Simulation summary

| formula | symmetry | method | remark | mh* (harmonic average over directions) [m0] |
|---|---|---|---|---|
| BNO4 | I-4, tetragonal | r2SCAN meta-GGA | doubtful | 2.673 |